BiSb$_{3}$Te$_{6}$ (space group P2$_{1}$/m), (010)-oriented surface, slab thickness = 6.4 Å by PET-MAD-S 1.6 (machine-learned potential) => surface energy 0.30 J/m2
La$_{3}$Mg$_{3}$Ni$_{2}$Zn (space group P$\bar{6}$2m), (10$\bar{1}$1)-oriented surface, NM calculation by r²SCAN => surface energy 0.91 J/m2
LaPSc (space group I4/mmm), (100)-oriented surface, slab thickness = 6.3 Å by r2SCAN+SOC (remark: doubtful: it includes the strain energy of another functional's geometry) => surface energy 1.05 J/m2
Ru$_{6}$V$_{5}$Zn (space group Cmmm), (010)-oriented surface, slab thickness = 18.9 Å by r2SCAN+SOC => surface energy 2.84 J/m2